DFT results

CuSr2O3 (Immm) by HSE06 -> unit cell volume (Z = 2) 173.8 Å³
Zn2BeMgS4 (P3m1) by PET-OMat-S (machine-learned potential) -> cell volume V (Z = 1) 155.8 Å³
LaBr2I (Cmcm) by r2SCAN -> unit cell volume 560.1 Å³, number of formula units Z 4
skutterudite Ru4LaSb12 by vdW-DF-cx -> conventional cell volume (Z = 2) 802.1 Å³
tetragonal ZrH2 by PET-OMat-S (machine-learned potential) -> unit-cell volume 54.92 Å³, number of atoms in the cell 6
ordered BeZnS1.25Se0.75 (P3m1) by PET-MAD-S 1.6 (machine-learned potential) -> cell volume (16 atoms) 289.2 Å³
Ba2NF (R-3m) by rev-vdW-DF2 -> unit cell volume (hexagonal axes, Z = 3) 278.2 Å³
Mg2Tl (Pnma) by r2SCAN -> unit cell volume 275.2 Å³, number of atoms in the cell 12, volume per atom 22.93 Å³